## CaSc₂PdPt intermetallic [#63]
r2SCAN results
conventional cell volume: 451.4 Å³
number of atoms in the cell: 20

## indium gallium aluminum antimonide (In₂GaAlSb₄) [#8]
PET-OMat-S (machine-learned potential) results
cell volume V: 531.9 Å³
number of formula units Z: 2

## Fe3(PO4)(OH)6·3H2O [C2/m]
r²SCAN+U+rVV10 results
cell volume V (Z = 4): 1009 Å³

## Y7Ir16AsO48 [Cm]
r2SCAN results
conventional cell volume: 1778 Å³
number of atoms in the cell: 144

## LaNbCo₄ intermetallic [#216]
TM results
unit cell volume: 330.5 Å³
number of formula units Z: 4

## RbTlY2S4 [P-6m2]
r²SCAN+rVV10 results
unit cell volume: 210.6 Å³
number of formula units Z: 1
volume per atom: 26.32 Å³

## lithium barium calcium antimonide (Li₂BaCaSb₂) [#164]
AM05 results
unit-cell volume: 163.7 Å³
number of formula units Z: 1

## MoMnIrGe [Imm2]
r2SCAN results
remark: doubtful
cell volume (8 atoms): 112.4 Å³

## potassium cadmium arsenide (KCdAs) [#129]
PET-OMat-S (machine-learned potential) results
volume of the conventional unit cell (6 atoms): 172.1 Å³

## gold chromium manganese oxide (AuCr₂MnO₄) [#12]
PBE results
volume of the conventional unit cell: 190.2 Å³
number of atoms in the cell: 16
volume per atom: 11.89 Å³

## Na₃VB₆O₁₃ [#19]
revPBE results
remark: it relaxed far from the starting structure
volume of the unit cell (Z = 4): 1087 Å³

## mercury nickel aluminum oxide (HgNi₇Al₁₆O₃₂) [#8]
r²SCAN+U results
unit-cell volume (Z = 2): 1077 Å³

## ZnHfTeO₆ [#163]
r²SCANh results
unit cell volume: 203.4 Å³
number of atoms in the cell: 18

## ZrTi2O6 [Cm]
rigid-ion Morse (force field) results
remark: doubtful
conventional cell volume (18 atoms): 211.6 Å³
volume per atom: 11.76 Å³

## Ir₃BSb [#5]
r²SCAN+rVV10 results
unit cell volume: 294.0 Å³
number of formula units Z: 4

## Cs₄Au₂SbP [#38]
PBEsol+D3(BJ) results
unit cell volume (16 atoms): 545.7 Å³

## magnesium cadmium zinc oxide (MgCd₂ZnO₄) [#160]
PBEsol results
cell volume (hexagonal axes): 332.8 Å³
number of formula units Z: 3

## strontium tantalum arsenide (Sr₃TaAs₄) [#62]
r²SCAN+rVV10 results
cell volume V (32 atoms): 894.4 Å³
volume per atom: 27.95 Å³

## Zr₃IrCoNiAl₃ [#174]
TPSS results
unit cell volume (9 atoms): 145.6 Å³

## CaB6 [Pm-3m]
PBE results
unit cell volume: 71.33 Å³
number of formula units Z: 1
volume per atom: 10.19 Å³

## molybdenum rhenium silicide (MoReSi₂) [#99]
r2SCAN results
conventional cell volume: 54.28 Å³
number of atoms in the cell: 4

## CsHfO2F [P4/mmm]
HSE06 results
conventional cell volume (5 atoms): 77.60 Å³

## iron gallium selenide (Fe₂Ga₂Se₅) [#164]
r²SCAN+rVV10 results
remark: not the ground state
unit-cell volume (Z = 1): 197.5 Å³

## molybdenum zinc silicide (Mo₆ZnSi) [#200]
rev-vdW-DF2 results
unit cell volume: 118.1 Å³
number of formula units Z: 1
volume per atom: 14.77 Å³

## Li₂BaAgCuSe₃ [#63]
r2SCAN results
unit cell volume (Z = 4): 730.6 Å³

## LaAsP [#14]
PET-OMAD-S (machine-learned potential) results
cell volume V (Z = 4): 278.6 Å³

## Mg2PdN2 [Cmc21]
HSEsol results
unit cell volume (20 atoms): 219.0 Å³

## BaRhCu₂ intermetallic [#160]
r2SCAN results
unit cell volume (hexagonal axes, Z = 3): 261.4 Å³
volume per atom: 21.78 Å³

## ZnGeAsP [Cc]
r²SCANh results
volume of the unit cell (16 atoms): 337.1 Å³

## V₃Ag₂ intermetallic [#69]
HSE06 results
unit cell volume: 300.0 Å³
number of formula units Z: 4

## barium oxide (Ba₂O) [#129]
HSE06 results
unit cell volume: 250.7 Å³
number of formula units Z: 2

## SnGeO₃ [#148]
rev-vdW-DF2 results
cell volume V (hexagonal axes): 453.1 Å³
number of formula units Z: 6